Computed values

* Pd5Ag2Sb (114) surface (space group I4/mmm, #139): r²SCAN vacuum work function 4.77 eV
* Fe2CrTi3(PO4)6 (space group P1, #1): HSE06 largest magnitude of the magnetisation integrated over one Fe-centred atomic sphere 3.56 μB, largest magnitude of the magnetisation integrated over one Cr-centred atomic sphere 2.42 μB, largest magnitude of the magnetisation integrated over one Ti-centred atomic sphere 0.67 μB
* Mg2SeI2 (space group R-3m, #166), isolated sheet, 1L: r²SCAN+rVV10 surface ionization energy 6.43 eV
* Fr2SiTe4 (space group C2/m, #12): r²SCAN+rVV10 mean atomic volume 44.4 Å³ per atom